First-principles data

Crystal; Symmetry; Theory; Result
TlSbF6; R-3; DD-RSH-CAM; calculated Eg^dir 8.443 eV
Mg2TiPt9; P4/mmm, No. 123; r²SCAN; "width of the hyperbolic region 0.00 eV; ⟨ε2^inter⟩ (800–2500 nm) 35"